First-principles data

[r²SCAN] Ag6CaF8 (space group R-3): Ag-site Vzz = 8.36 ×10²¹ V/m², Ag quadrupolar asymmetry parameter ηQ = 0.85, Ca-site Vzz = 0.91 ×10²¹ V/m², Ca quadrupolar asymmetry parameter ηQ = 0.00, unsigned quadrupole coupling constant (QCC) of Ca = 0.902 MHz, position of the highest-frequency peak in the calcium NQR spectrum = 0.193 MHz